DFT results

tetragonal YOF in P4/nmm was studied in SevenNet-l3i5 (machine-learned potential), where its volume of the conventional unit cell (6 atoms) equals 82.90 Å³. ScRu in R-3m was studied in PET-MAD-S 1.6 (machine-learned potential), where its cell volume (hexagonal axes) equals 97.87 Å³ and its number of atoms in the cell equals 6. K2SiO3 in Cmcm was studied in SevenNet-0+D3(BJ) (machine-learned potential), where its conventional cell volume (24 atoms) equals 336.8 Å³. Within r²SCAN, KAsF4 in C2 is found to have a cell volume (Z = 2) of 204.3 Å³ and a volume per atom of 17.02 Å³. Within GGA-PBEsol, Mg5S3Se2 in Cm is found to have a cell volume V of 478.5 Å³ and a number of atoms in the cell of 20. Within SevenNet-0 (machine-learned potential), tetragonal perovskite SrRuO3 in I4/mcm is found to have a unit-cell volume of 250.9 Å³, a number of formula units Z of 4 and a volume per atom of 12.55 Å³. Within r²SCAN, Cu2Zn2O3 in Pca21 is found to have a unit-cell volume of 673.1 Å³, a number of atoms in the cell of 56 and a volume per atom of 12.02 Å³. Within r²SCAN, Mn2CoAl3 in P4/mmm is found to have a cell volume V (6 atoms) of 78.00 Å³. ZrTi4HfN6 in P3m1 was studied in optPBE-vdW, where its conventional cell volume equals 125.8 Å³ and its number of atoms in the cell equals 12. Cu3Au-type TaIr3 was studied in GGA-PBEsol, where its cell volume equals 58.66 Å³, its number of formula units Z equals 1 and its volume per atom equals 14.66 Å³. tetragonal YBa2Cu3O6 was studied in GGA-PBE, where its unit cell volume equals 182.3 Å³ and its number of formula units Z equals 1. HfNbTi2O8 in P422 was studied in SevenNet-0 (machine-learned potential) (remark: doubtful: the cells may differ in a second way, such as a distortion that only some of them made, so their differences needn't come from the stated change), where its cell volume equals 125.4 Å³ and its number of formula units Z equals 1. α-PbO was studied in optB88-vdW, where its unit cell volume equals 82.61 Å³ and its number of atoms in the cell equals 4. CeRuAsO in P4/nmm was studied in PET-OMat-S (machine-learned potential), where its conventional cell volume (Z = 2) equals 136.2 Å³ and its volume per atom equals 17.02 Å³. La5Ni6 in Cmmm was studied in r²SCAN, where its volume of the conventional unit cell (22 atoms) equals 478.9 Å³ and its volume per atom equals 21.77 Å³. Within LDA, Fe2OSe in R-3m (remark: not the ground state) is found to have a conventional cell volume (hexagonal axes) of 144.6 Å³, a number of formula units Z of 3 and a volume per atom of 12.05 Å³. Within optB88-vdW, HfCu3 in Pm-3m is found to have a volume of the unit cell of 58.51 Å³, a number of formula units Z of 1 and a volume per atom of 14.63 Å³. Fe2Pd3Pt2Ni in Amm2 was studied in EAM (force field), where its unit cell volume equals 215.3 Å³ and its number of formula units Z equals 2. Mg3ZnTi2Si2O12 in P1 was studied in SevenNet-l3i5+D3(BJ) (machine-learned potential), where its cell volume V equals 219.1 Å³ and its number of formula units Z equals 1. Al3NbO6 in R-3 was studied in r²SCAN, where its unit cell volume (hexagonal axes, 60 atoms) equals 559.8 Å³. SrAg2SiSe4 in I222 was studied in r²SCAN, where its unit cell volume equals 402.7 Å³, its number of formula units Z equals 2 and its volume per atom equals 25.17 Å³. Ti4GeN3 in P63/mmc was studied in r²SCAN, where its cell volume (Z = 2) equals 177.4 Å³ and its volume per atom equals 11.09 Å³. Mg2PbGeP4 in I-4 was studied in GGA-PBEsol, where its unit cell volume equals 384.4 Å³, its number of atoms in the cell equals 16 and its volume per atom equals 24.03 Å³. Within AM05, LiMgCl2Br in P21/m is found to have a unit cell volume (10 atoms) of 230.4 Å³. Within r²SCAN, Mg4STe3 in R3m is found to have a unit cell volume (hexagonal axes) of 738.9 Å³ and a number of formula units Z of 3. Within GGA-PBEsol, AuCuZn2 in Pmmn is found to have a cell volume V (8 atoms) of 110.9 Å³. Within r2SCAN+U, antifluorite Na2O is found to have a unit cell volume (12 atoms) of 166.2 Å³ and a volume per atom of 13.85 Å³. Ti4NbN5 in Immm was studied in SevenNet-0 (machine-learned potential), where its unit cell volume equals 198.5 Å³ and its number of atoms in the cell equals 20. LiCd2InS4 in Cm was studied in HSE06, where its unit cell volume equals 388.5 Å³ and its number of formula units Z equals 2. Fe2(OH)3Cl in R-3m was studied in r²SCAN, where its cell volume (hexagonal axes, 54 atoms) equals 599.4 Å³. Cs2CaGeCl6 in Fm-3m was studied in vdW-DF3-opt2, where its unit cell volume (40 atoms) equals 1205 Å³. Within r²SCAN, LaFeC2 in Amm2 is found to have a volume of the unit cell (8 atoms) of 114.1 Å³.